First-principles data

compound  space group  theory  result
Ag  Fm-3m  r²SCAN  unit cell volume 69.28 Å³; number of atoms in the cell 4
Ba5Cd2Ga3Pb  P-6m2  r²SCAN  unit cell volume (11 atoms) 370.8 Å³